DFT results

Q: What does PBEsol give for the (001) face of potassium tribromide (KBr₃) (P1̄) (7.0 Å film)?
A: The surface energy is 0.1 J/m2.

Q: What does r2SCAN give for Ba4Pt3O9 (P1)?
A: The average atomic basin volume of barium from Bader analysis is 23.3 Å^3, the average atomic basin volume of platinum from Bader analysis is 14.9 Å^3 and the average atomic basin volume of oxygen from Bader analysis is 13.0 Å^3.

Task: estimate the PBEsol result for Rb2PdF5 (P4/mmm) (+2.4% biaxial strain in the (100) plane).
Answer: lowest ω_opt(Γ) (< 0 if imaginary) 34.04 cm⁻¹

Q: What does r2SCAN give for SrCu2Zn2 (C2/c)?
A: The interband ε2 at 3 eV is 5.4 and the interband ε2 at 5 eV is 3.8.

Task: estimate the r2SCAN result for SrAgLiGe₂ (strontium silver lithium germanide) (I4̄m2).
Answer: ρ_calc 5.458 g/cc, mean distance to the closest neighbouring atom 2.708 angstrom, lattice parameter a 4.391 angstrom, unit cell dimension c 10.97 angstrom and mean distance d_avg of the 4 nearest atoms from the Li site 2.676 angstrom

Q: What does r2SCAN+rVV10 give for strontium triarsenide (SrAs₃) (C2/m)?
A: The mean vibrational frequency is 143 cm⁻¹, the Debye temperature from the mean lattice vibrational frequency is 274 K, the maximum phonon gap is 34 cm⁻¹, the phonon zero-point energy EZP is 26.6 meV per atom and the cV(298 K) is 0.305 J/g·K.

Task: estimate the r2SCAN result for MgCoRhGe (magnesium cobalt rhodium germanide) (F4̄3m).
Answer: highest spin moment in any atom-centred sphere 1.26 μ_B

Task: estimate the LDA result for MnPtAu2 (P4/mmm) (remark: not the ground state).
Answer: DOS within ~0.2 eV of EF 0.320 states/eV per atom, Fermi-surface average of vF 5.004 10⁵ m/s, spin polarization near the Fermi level -33.34 %, largest on-site spin moment 4.101 μ_B, magnetocrystalline anisotropy energy density (positive for an easy axis) 0.919 MJ/m³ and orbital magnetic moment μL of the most magnetic species 0.024 μ_B

Q: What does PBEsol give for ZnAlPSe (R3m)?
A: The volume per atom is 21 Å3/atom.

Task: estimate the r2SCAN result for Ag₂PdO₂ (silver palladium oxide) (Immm).
Answer: magnetic moment 0.0 μB per atom

Q: What does r2SCAN give for CeTcH₄ (cerium technetium hydride) (Ama2)?
A: The formation energy is -0.5 eV atom⁻¹.

Task: estimate the r2SCAN+rVV10 result for amorphous Al77Ge13B10 oxide (remark: a learned potential made the glass; this method failed its lab check; its conductivities tend to be low).
Answer: κAF at 300 K 1.28 W m⁻¹ K⁻¹ and 300 K thermal diffusivity 0.522 mm²/s

Task: estimate the r2SCAN result for CsAlC₂O₆ (R3̄).
Answer: volume per atom 13 Å3/atom

Q: What does r2SCAN give for interfacial Al occupying an Ge-or-Si site in the PtSi(110)/Si₀.₅Ge₀.₅(111) contact (1.25×10¹⁴ per cm²) (remark: an idealized interface; this method failed its lab check)?
A: The energy for Ge-site substitution in the Si₀.₅Ge₀.₅ interior with respect to the main interfacial site is 1.62 eV, the energy for Si-site substitution in the Si₀.₅Ge₀.₅ interior with respect to the main interfacial site is 1.59 eV, the relative energy (Si-site substitution in the 6th Si₀.₅Ge₀.₅ atomic layer vs. main interfacial site) is 1.57 eV, the E(Si site, Si₀.₅Ge₀.₅ atomic layer 3) − E(main interface site) is 1.46 eV, the energy difference ΔE for Si-site substitution in the first Si₀.₅Ge₀.₅ atomic layer, measured from the main interface site is 1.26 eV and the E(Si site, PtSi atomic layer 3) − E(main interface site) is 0.03 eV.

Task: estimate the r2SCAN+rVV10 result for Pb(AsF₆)F(1̄31) surface (P1̄) (a half layer of F termination above a half layer of As₂F₁₀, 2 F, Pb, Pb, a half layer of F and As₂F₁₀).
Answer: perpendicular relaxation of the outermost fluorine atoms away from the slab's central plane 0.06 angstrom

Q: What does r2SCAN+D3(BJ) give for aluminium monoxycarbide (Al₂CO) (P4̄m2)?
A: The calculated Eg^dir is 1.813 eV.

Task: estimate the r2SCAN+rVV10 result for Na₃BiCl₆ (sodium bismuth chloride) (C2).
Answer: volume per atom 26 Å3/atom

Q: What does r2SCAN+rVV10 give for BiTa₂S₇ (bismuth tantalum sulfide) (Pm)?
A: The formation energy is -0.8 eV atom⁻¹.

Task: estimate the r2SCAN+rVV10 shifted to the HSE06 gap result for C₂₄H₃₂N₂NiO₁₀ (P1̄).
Answer: long-wavelength index of refraction 1.73, clamped-ion dielectric permittivity ε(∞) 2.99, index of refraction at 589 nm 1.78, long-wavelength birefringence 0.407, birefringence at 589 nm 0.464 and Abbe coefficient 22

Task: estimate the r2SCAN result for Ca₂ZnGe₃ (calcium zinc germanide) (P6₃/mmc).
Answer: volume per atom 22 Å3/atom

Q: What does r2SCAN+SOC give for electron transport in Tl₃ScF₆ (thallium scandium fluoride) (Fm3̄m)?
A: The S (300 K, doping 1e+18 cm⁻³) is -609 μV K⁻¹, the S (300 K, doping 1e+19 cm⁻³) is -411 μV K⁻¹, the S (300 K, doping 1e+20 cm⁻³) is -220 μV K⁻¹ and the S (300 K, doping 1e+21 cm⁻³) is -67 μV K⁻¹.

Q: What does r2SCAN give for intermetallic La₃Ni₄Ga₄ (I4̄3m)?
A: The La magnetic moment is 0.06 μ_B and the Ni magnetic moment is 0.25 μ_B.

Q: What does r2SCAN give for YScCo₂Ge₂ (yttrium scandium cobalt germanide) (P3̄m1)?
A: The Y magnetic moment is -0.09 μ_B, the Sc magnetic moment is -0.12 μ_B, the Co magnetic moment is 1.26 μ_B and the Ge magnetic moment is 0.04 μ_B.

Q: What does r2SCAN give for Sc2RhIn (P4/mmm)?
A: The shear modulus μ is 37.2 GPa, the modulus of elasticity is 98.7 GPa, the Poisson ratio is 0.33, the ρ_calc is 6.52 g/cc, the bulk modulus −V(∂P/∂V) is 93.9 GPa and the universal elastic anisotropy (AU) is 1.3.

Q: What does r2SCAN+rVV10 give for tetragonal AlInAs₂(100) [zincblende (110)] grown on rhombohedral Ge₄As₂Te₇(0001)?
A: The work of interfacial separation is 0.259 J/m2, the minimum distance across the interface d_min is 3.22 angstrom and the interface dipole potential step ΔV is 0.294 eV.

Task: estimate the r2SCAN result for cobalt arsenide sulfide (CoAsS) (P2₁3) (remark: without LO-TO splitting).
Answer: highest-frequency Γ mode without LO–TO splitting 400 cm⁻¹

Q: What does PBEsol give for Rh₄SbAs₃Se₄ (R3)?
A: The longitudinal sound velocity vl (polycrystalline) is 5.564 km/s, the shear sound speed (polycrystalline) is 3.173 km/s and the θD from elastic constants is 401.5 K.

Task: estimate the r2SCAN with HSE06 band edges result for Mg on La's site in LaY3O6 (C2) (site 2a at 0 0 0).
Answer: spectral width of the emission at T = 300 K (e⁻ capture, initial q = 0) 0.62 eV

Q: What does HSE06+SOC give for the Si₁₋ₓGeₓ (x = 0.90625)/Zn₀.₈₇₅Cd₀.₁₂₅S₀.₅Se₀.₃₁₂₅Te₀.₁₈₇₅ interface, pseudomorphic on GaAs(110) (remark: this method failed a lab check: barrier for electrons)?
A: The conduction-band offset (Zn₀.₈₇₅Cd₀.₁₂₅S₀.₅Se₀.₃₁₂₅Te₀.₁₈₇₅ minus Si₀.₀₉₃₇₅Ge₀.₉₀₆₂₅) is -0.0144 eV.

Task: estimate the r2SCAN+rVV10 result for cubic aluminum(111) grown on tetragonal tantalum dioxide (101), lattice match 2.
Answer: work of interfacial separation 1.90 J/m2, minimum distance across the interface d_min 1.88 angstrom and ΔΦ (Al relative to TaO₂) 0.766 eV

Q: What does r2SCAN give for Mn3Co4Ga (I4/mmm)?
A: The (ρλ)_max (worst transport axis) is 22.0 ×10⁻¹⁶ Ω m² and the transport spin polarization is 84 %.

Task: estimate the r2SCAN result for ytterbium dodecaboride (YbB₁₂) (Fm3̄m).
Answer: absolute local spin moment on Yb including SOC 0.14 μ_B